{"compound": "MoHfN2O2", "space_group": "C2/m, no. 12", "method": "r2SCAN meta-GGA", "conventional cell volume (Z = 4) [Å³]": 331.4, "volume per atom [Å³]": 13.81}
{"compound": "HgCd2Se2Te", "space_group": "Imm2, no. 44", "method": "HSE06 hybrid DFT", "conventional cell volume (12 atoms) [Å³]": 373.3, "volume per atom [Å³]": 31.11}
{"compound": "BeSiAs2", "space_group": "Pmc21", "method": "HSE06 hybrid DFT", "conventional cell volume [Å³]": 150.8, "number of formula units Z": 2}
{"compound": "Ba-Pt-Cu compound Ba3Pt8Cu", "space_group": "R3m, no. 160", "method": "r2SCAN meta-GGA", "conventional cell volume (hexagonal axes, Z = 3) [Å³]": 729.4}
{"compound": "ordered Hg0.6Zn0.4Se0.4Te0.6", "space_group": "Imm2, no. 44", "method": "DFT-LDA", "conventional cell volume [Å³]": 574.4, "number of atoms in the cell": 20, "volume per atom [Å³]": 28.72}
{"compound": "Hf-Ta-Mn compound Hf2TaMn3", "space_group": "R-3m, no. 166", "method": "r2SCAN meta-GGA", "conventional cell volume (hexagonal axes, Z = 3) [Å³]": 290.0, "volume per atom [Å³]": 16.11}
{"compound": "rubidium lanthanum oxide RbLaO2", "space_group": "R-3m, no. 166", "method": "r2SCAN+U", "conventional cell volume (hexagonal axes, Z = 3) [Å³]": 237.2, "volume per atom [Å³]": 19.77}
{"compound": "Sr-Au-Al compound SrAu3Al2", "space_group": "Cmcm, no. 63", "method": "r2SCAN meta-GGA", "conventional cell volume (24 atoms) [Å³]": 503.0}
{"compound": "Ba-Y-Ag compound BaY2Ag3", "space_group": "P4/mmm, no. 123", "method": "HSE06 hybrid DFT", "conventional cell volume (Z = 1) [Å³]": 162.4}
{"compound": "magnesium iron indium nitride Mg3FeInN4", "space_group": "P21/c, no. 14", "method": "r2SCAN meta-GGA", "conventional cell volume [Å³]": 436.0, "number of atoms in the cell": 36}
{"compound": "CdSiP2", "space_group": "I-42d", "method": "r2SCAN meta-GGA", "conventional cell volume [Å³]": 339.0, "number of formula units Z": 4, "volume per atom [Å³]": 21.19}
{"compound": "La-Ce-Cu-Al compound LaCe2Cu2Al7", "space_group": "R-3m, no. 166", "method": "r2SCAN meta-GGA", "conventional cell volume (hexagonal axes) [Å³]": 702.0, "number of formula units Z": 3}
{"compound": "rutile tin(IV) oxide", "space_group": "P42/mnm, no. 136", "method": "DFT (PBEsol)", "conventional cell volume (Z = 2) [Å³]": 73.06}
{"compound": "Sc2OsPd", "space_group": "P4/mmm", "method": "DFT-LDA", "conventional cell volume (Z = 1) [Å³]": 64.93}
{"compound": "tantalum vanadium oxide Ta9VO25", "space_group": "I-4, no. 82", "method": "r2SCAN meta-GGA", "conventional cell volume [Å³]": 947.8, "number of atoms in the cell": 70}
{"compound": "yttrium silicide Y2Si", "space_group": "R-3m, no. 166", "method": "r2SCAN+rVV10", "conventional cell volume (hexagonal axes) [Å³]": 268.4, "number of formula units Z": 3}